Calculated properties

Crystal	Symmetry	Method	Remark	Result
tetragonal Zn3S2Se	P-4m2, No. 115	r²SCAN	-	unit-cell volume 247.0 Å³; number of atoms in the cell 12
cubic Pd6ThO8	Fm-3m, No. 225	r²SCAN	-	unit cell volume 915.6 Å³; number of atoms in the cell 60
MoReS4	Cc	rev-vdW-DF2	-	volume of the unit cell 423.7 Å³; number of atoms in the cell 24; volume per atom 17.65 Å³
tetragonal NbAg2Cu	P4/mmm, No. 123	r²SCAN	-	unit cell volume (Z = 1) 66.95 Å³
tetragonal InGa2AlSb4	I-4, No. 82	r²SCAN	-	conventional cell volume 487.5 Å³; number of formula units Z 2
orthorhombic TiAlSi	Fdd2, No. 43	GGA-PBEsol	-	unit cell volume 360.7 Å³; number of atoms in the cell 24; volume per atom 15.03 Å³
orthorhombic MgZnSe2	Pmc2_1, No. 26	GGA-PBEsol	-	unit cell volume 194.2 Å³; number of formula units Z 2
dyscrasite (Ag3Sb)	Pmm2, No. 25	PET-OMAD-S (machine-learned potential)	-	volume of the unit cell 75.43 Å³; number of atoms in the cell 4
tetragonal LaZr2Ir2	I4/mmm, No. 139	PET-OMat-S (machine-learned potential)	-	unit-cell volume 230.3 Å³; number of atoms in the cell 10
tetragonal LaAl4	I4/mmm, No. 139	GGA-PBEsol	-	unit-cell volume 207.7 Å³; number of formula units Z 2
Cs2MgGe3Se8	P212121	HSE	-	unit cell volume 1920 Å³; number of formula units Z 4
trigonal SrZn2N2	P-3m1, No. 164	r²SCAN	-	cell volume 67.20 Å³; number of atoms in the cell 5
tetragonal K2TeBr4I2	I4/m, No. 87	SCAN	-	cell volume V 659.6 Å³; number of formula units Z 2
tetragonal MgCdSn2P4	I-4, No. 82	r²SCAN+rVV10	-	cell volume V 400.0 Å³; number of atoms in the cell 16; volume per atom 25.00 Å³
orthorhombic Sr3SnTi2O9	Cmmm, No. 65	GGA-PBEsol	-	unit cell volume 370.0 Å³; number of formula units Z 2
cubic NaAg3HfTe4	P-43m, No. 215	AM05	-	conventional cell volume (9 atoms) 285.9 Å³; volume per atom 31.77 Å³
Co2Zn	Fd-3m	GGA-PBE	-	unit cell volume (Z = 8) 299.8 Å³; volume per atom 12.49 Å³
Hf2CSn MAX phase	P63/mmc	GGA-PBE	-	conventional cell volume 140.4 Å³; number of formula units Z 2
rhombohedral Sn4SeTe3	R-3m, No. 166	SevenNet-0 (machine-learned potential)	-	unit cell volume (hexagonal axes) 758.9 Å³; number of formula units Z 3
orthorhombic VNiSi3	Cmmm, No. 65	GGA-PBEsol	-	cell volume V 273.3 Å³; number of formula units Z 4
cubic V	Im-3m, No. 229	PET-OMat-S (machine-learned potential)	-	conventional cell volume 26.87 Å³; number of atoms in the cell 2; volume per atom 13.43 Å³
orthorhombic SrAu2SnSe4	I222, No. 23	PET-MAD-S 1.6 (machine-learned potential)	doubtful: it relaxed to a cell whose proportions differ from the given one's by over 8%	unit cell volume (Z = 2) 446.2 Å³
hexagonal CdSe	-	PET-OMat-S (machine-learned potential)	-	volume of the conventional unit cell (Z = 2) 119.6 Å³
SrAuAs	P63/mmc	HISS	-	unit cell volume (6 atoms) 147.8 Å³
rhombohedral RbMn2Zn2As3	R-3m, No. 166	r²SCAN+rVV10	-	unit-cell volume (hexagonal axes, Z = 3) 533.0 Å³
rhombohedral Cs2Pa3NpO12	R-3m, No. 166	r²SCAN	-	unit cell volume (hexagonal axes, Z = 3) 1090 Å³
TaTi3Si2Ge2	Pmmm	GGA-PBEsol	-	unit-cell volume (8 atoms) 122.3 Å³; volume per atom 15.29 Å³
CdTe	P6422	r²SCAN+rVV10	-	volume of the unit cell 184.9 Å³; number of formula units Z 3
rhombohedral Ti3W2	R-3m, No. 166	MACE-MPA-0 (machine-learned potential)	-	unit cell volume (hexagonal axes, Z = 3) 244.8 Å³; volume per atom 16.32 Å³
tetragonal Na2Fe2OS2	I4/mmm, No. 139	CHGNet 0.3.0 (machine-learned potential)	-	cell volume V (Z = 2) 234.4 Å³; volume per atom 16.74 Å³
monoclinic CoPdSi2	P2_1, No. 4	MACE-MPA-0 (machine-learned potential)	-	unit cell volume 98.81 Å³; number of formula units Z 2
Ca3CdHg2	P-3m1	PET-OMAD-S (machine-learned potential)	-	volume of the conventional unit cell (6 atoms) 156.0 Å³; volume per atom 26.00 Å³